## K2TaBiO6 (P4/mmm, No. 123)
GGA-PBEsol results
volume of the conventional unit cell (Z = 1): 136.0 Å³
volume per atom: 13.60 Å³

## SrPd6Ga4 (P-6m2)
r²SCAN results
volume of the conventional unit cell (Z = 1): 183.6 Å³

## SnZrI6 (R-3, No. 148)
r²SCAN results
volume of the conventional unit cell (hexagonal axes, 24 atoms): 987.3 Å³

## GaSnSe3 (P-31m, No. 162)
r2SCAN+D3(BJ) results
volume of the conventional unit cell (Z = 2): 258.6 Å³
volume per atom: 25.86 Å³

## La2Co2PbGe3Si2 (Iba2, No. 45)
GGA-PBEsol results
volume of the conventional unit cell (Z = 4): 749.6 Å³
volume per atom: 18.74 Å³

## LaAgAl6 (P4/mmm)
PET-OMat-S (machine-learned potential) results
volume of the conventional unit cell: 163.9 Å³
number of atoms in the cell: 8

## ZnAt2 (I-42d, No. 122)
HSE results
volume of the conventional unit cell: 526.6 Å³
number of atoms in the cell: 12

## cubic V3Si
GGA-PBEsol results
volume of the conventional unit cell: 100.5 Å³
number of atoms in the cell: 8

## C10H12Cl4CoN2 (P-1)
r2SCAN+rVV10 results
volume of the conventional unit cell: 703.0 Å³
number of atoms in the cell: 58
volume per atom: 12.12 Å³

## Zr9Ni11 (I4/m, No. 87)
r²SCAN results
volume of the conventional unit cell: 634.8 Å³
number of atoms in the cell: 40

## HgZn3STe3 (R3m, No. 160)
GGA-PBEsol results
volume of the conventional unit cell (hexagonal axes): 652.5 Å³
number of formula units Z: 3

## MgZrN2 (Pnma, No. 62)
r2SCAN+D3(BJ)-ATM results
volume of the conventional unit cell (Z = 4): 210.8 Å³